When LaZn3As3 (Pnma) is calculated with derived from AMSET without the carriers' screening of phonons (r²SCAN's bands fitted to HSE06's, with spin-orbit coupling), and from the phonons' Boltzmann equation (r²SCAN), the figure of merit zT at 600 K and optimal electron doping, with κl scaled from its 300 K value is 0.52.
We ran derived from AMSET without the carriers' screening of phonons (r²SCAN's bands fitted to HSE06's, with spin-orbit coupling), and from the phonons' Boltzmann equation (r²SCAN+D4) on 2H-tungsten ditelluride (temperature: 300) and found that its figure of merit zT at 600 K and optimal electron doping, with κl scaled from its 300 K value is 0.79.